Computed values

r²SCAN gives Ti3BO in Cmcm an Im ε_inter at ħω = 3 eV of 14 and an Im ε_inter at ħω = 5 eV of 8.7. r²SCAN predicts that LaPd7As2 in I4/mmm, tetragonal has an Im ε_inter at ħω = 0.5 eV of 36, an Im ε_inter at ħω = 0.75 eV of 30, an Im ε_inter at ħω = 1 eV of 23, an Im ε_inter at ħω = 1.25 eV of 16, an Im ε_inter at ħω = 1.5 eV of 15 and an Im ε_inter at ħω = 2 eV of 17. r²SCAN predicts that Y6SbP3Se2 in C2/m, monoclinic has an Im ε_inter at ħω = 3 eV of 8.0 and an Im ε_inter at ħω = 5 eV of 8.3. r²SCAN gives Mg5InSn4 in P4/mmm, tetragonal an Im ε_inter at ħω = 0.5 eV of 49, an Im ε_inter at ħω = 0.75 eV of 21, an Im ε_inter at ħω = 1 eV of 7.6, an Im ε_inter at ħω = 1.25 eV of 2.7, an Im ε_inter at ħω = 1.5 eV of 1.3 and an Im ε_inter at ħω = 2 eV of 2.2. r²SCAN gives Ca2YCu2Al7 in R-3m, rhombohedral an Im ε_inter at ħω = 3 eV of 15 and an Im ε_inter at ħω = 5 eV of 5.7. r²SCAN predicts that Sc4CuAuC2 in P-6m2, hexagonal has an Im ε_inter at ħω = 3 eV of 13 and an Im ε_inter at ħω = 5 eV of 4.6. r²SCAN predicts that MgAg2Ga2 in R-3m, rhombohedral has an Im ε_inter at ħω = 0.5 eV of 45, an Im ε_inter at ħω = 0.75 eV of 37, an Im ε_inter at ħω = 1 eV of 25, an Im ε_inter at ħω = 1.25 eV of 31, an Im ε_inter at ħω = 1.5 eV of 32 and an Im ε_inter at ħω = 2 eV of 26. r²SCAN gives Sc2Hf2Ag in I4/mmm, tetragonal an Im ε_inter at ħω = 3 eV of 9.3 and an Im ε_inter at ħω = 5 eV of 5.4. r²SCAN predicts that La6C2NSe3 in C2/m, monoclinic has an Im ε_inter at ħω = 3 eV of 4.8 and an Im ε_inter at ħω = 5 eV of 7.7. r²SCAN gives BaYPd8B2 in P6/mmm, hexagonal an Im ε_inter at ħω = 0.5 eV of 61, an Im ε_inter at ħω = 0.75 eV of 63, an Im ε_inter at ħω = 1 eV of 36, an Im ε_inter at ħω = 1.25 eV of 26, an Im ε_inter at ħω = 1.5 eV of 20 and an Im ε_inter at ħω = 2 eV of 22. r²SCAN gives PrOsPO in P4/nmm, tetragonal an Im ε_inter at ħω = 3 eV of 8.6 and an Im ε_inter at ħω = 5 eV of 4.1. r²SCAN predicts that Ti6GeSi2 in P-62m, hexagonal has an Im ε_inter at ħω = 0.5 eV of 32, an Im ε_inter at ħω = 0.75 eV of 26, an Im ε_inter at ħω = 1 eV of 34, an Im ε_inter at ħω = 1.25 eV of 40, an Im ε_inter at ħω = 1.5 eV of 34 and an Im ε_inter at ħω = 2 eV of 16. r2SCAN+rVV10 predicts that SrAuBi3 in Pmn21, orthorhombic has an Im ε_inter at ħω = 0.5 eV of 50, an Im ε_inter at ħω = 0.75 eV of 33, an Im ε_inter at ħω = 1 eV of 32, an Im ε_inter at ħω = 1.25 eV of 34, an Im ε_inter at ħω = 1.5 eV of 22 and an Im ε_inter at ħω = 2 eV of 20. r²SCAN predicts that PtRh5Se8 in F-43m has an Im ε_inter at ħω = 3 eV of 12 and an Im ε_inter at ħω = 5 eV of 4.6. r²SCAN predicts that Pd4In3Ga4 in Immm, orthorhombic has an Im ε_inter at ħω = 0.5 eV of 92, an Im ε_inter at ħω = 0.75 eV of 53, an Im ε_inter at ħω = 1 eV of 40, an Im ε_inter at ħω = 1.25 eV of 30, an Im ε_inter at ħω = 1.5 eV of 28 and an Im ε_inter at ħω = 2 eV of 16. r²SCAN predicts that ZrTa2C3 in Immm has an Im ε_inter at ħω = 3 eV of 5.6 and an Im ε_inter at ħω = 5 eV of 14. r²SCAN gives Y2Zn6Sn3 in P-62m, hexagonal an Im ε_inter at ħω = 0.5 eV of 4.2, an Im ε_inter at ħω = 0.75 eV of 22, an Im ε_inter at ħω = 1 eV of 23, an Im ε_inter at ħω = 1.25 eV of 29, an Im ε_inter at ħω = 1.5 eV of 42 and an Im ε_inter at ħω = 2 eV of 43. r²SCAN gives Ta2Nb in P-3m1 an Im ε_inter at ħω = 3 eV of 17 and an Im ε_inter at ħω = 5 eV of 17. r²SCAN gives Sc4Co3Pt in Pmmm, orthorhombic an Im ε_inter at ħω = 0.5 eV of 11, an Im ε_inter at ħω = 0.75 eV of 8.6, an Im ε_inter at ħω = 1 eV of 16, an Im ε_inter at ħω = 1.25 eV of 17, an Im ε_inter at ħω = 1.5 eV of 16 and an Im ε_inter at ħω = 2 eV of 18. r²SCAN predicts that Mg3Pd2CuIn3 in P-62m, hexagonal has an Im ε_inter at ħω = 0.5 eV of 99, an Im ε_inter at ħω = 0.75 eV of 62, an Im ε_inter at ħω = 1 eV of 48, an Im ε_inter at ħω = 1.25 eV of 37, an Im ε_inter at ħω = 1.5 eV of 23 and an Im ε_inter at ħω = 2 eV of 11. r²SCAN gives Sr2CaZn9 in R-3m, rhombohedral an Im ε_inter at ħω = 3 eV of 7.6 and an Im ε_inter at ħω = 5 eV of 4.7. r²SCAN gives La2MgIr2 in Immm an Im ε_inter at ħω = 0.5 eV of 42, an Im ε_inter at ħω = 0.75 eV of 32, an Im ε_inter at ħω = 1 eV of 22, an Im ε_inter at ħω = 1.25 eV of 18, an Im ε_inter at ħω = 1.5 eV of 17 and an Im ε_inter at ħω = 2 eV of 16. r²SCAN predicts that Nb2AlB6 in P6/mmm, hexagonal has an Im ε_inter at ħω = 0.5 eV of 57, an Im ε_inter at ħω = 0.75 eV of 51, an Im ε_inter at ħω = 1 eV of 26, an Im ε_inter at ħω = 1.25 eV of 21, an Im ε_inter at ħω = 1.5 eV of 24 and an Im ε_inter at ħω = 2 eV of 23. r²SCAN predicts that Mg5In2 in Cmcm, orthorhombic has an Im ε_inter at ħω = 3 eV of 6.1 and an Im ε_inter at ħω = 5 eV of 1.1.